DFT results

Q: What does r²SCAN+rVV10 give for CsC8Te [P-1]?
A: The total spin moment is 0.00 μB per formula unit.